Calculated properties

Task: estimate the GGA-PBE result for Mg3Au (P63/mmc).
Answer: unit-cell volume (Z = 2) 163.7 Å³

Q: What does PET-OMat-S (machine-learned potential) give for the chromium zirconium niobium nitride CrZr2NbN4 (I-4m2)?
A: The volume of the conventional unit cell (16 atoms) is 179.2 Å³ and the volume per atom is 11.20 Å³.

Task: estimate the LDA result for HgTaS2 (P-6m2).
Answer: conventional cell volume 78.88 Å³, number of formula units Z 1 and volume per atom 19.72 Å³

Task: estimate the r²SCAN result for Hg3ZnSe4 (Amm2).
Answer: cell volume V (16 atoms) 444.9 Å³